Calculated properties

La$_2$Pt$_3$AgZn$_4$ (space group P-4m2, tetragonal)
functional: DFT (r2SCAN)
lightness (L*): 78
a* (CIELAB colour): 4
CIELAB b*: 8
colour coordinate C* (CIELAB): 9

La$_2$ScIn (space group P2$_1$/m, monoclinic)
functional: DFT (r2SCAN)
principal EFG component V$_{zz}$ at the Sc site: 2.89 ×10²¹ V/m²
η of the EFG at Sc: 0.43
size of the Sc NMR quadrupolar coupling C$_Q$: 15.4 MHz
position of the highest-frequency peak in the scandium NQR spectrum: 3.24 MHz
principal EFG component V$_{zz}$ at the In site: -4.64 ×10²¹ V/m²
η of the EFG at In: 0.49

C$_8$H$_8$O$_2$ (space group P-1, triclinic)
functional: r2SCAN+rVV10 shifted to the HSE06 gap
refractive index n (λ → ∞): 1.78
high-frequency dielectric constant: 3.15
index of refraction at 589 nm: 1.83
Δn (long-wavelength limit): 0.466
birefringence at 589 nm: 0.537
V$_d$: 19

Ga4BiAs3 (space group Amm2), at 300 K
functional: r2SCAN+rVV10
median phonon mean free path for heat conduction: 70 nm
thermal-conductivity-weighted median phonon group velocity: 2.0 km/s
median phonon scattering time for heat-carrying modes: 43 ps